La2O(CN2)2 (C2/c), at 300 K
functional: r²SCAN
median free path (heat carriers): 31 nm
median speed (heat carriers): 2.6 km/s
median lifetime (heat carriers): 11 ps

In2AlCrO6 (#146)
functional: r2SCAN+U and HSE06
static dielectric constant: 12.5

β-cristobalite silica (#122)
functional: GGA-PBEsol
calculated band gap: 5.78 eV
lab value: SiO2 (quartz, P3121): band gap 9.0 eV (approximate)

hafnium(IV) nitride (#12), point defect Hf_i
functional: r2SCAN with HSE06 band edges
remark: further charges may be stable
transition level above valence band (+4/+3): 1.61 eV
transition level below conduction band (+4/+3): 0.28 eV
transition level above valence band (+3/+2): 1.63 eV
transition level below conduction band (+3/+2): 0.25 eV
transition level above valence band (+2/+1): 1.87 eV
transition level below conduction band (+2/+1): 0.02 eV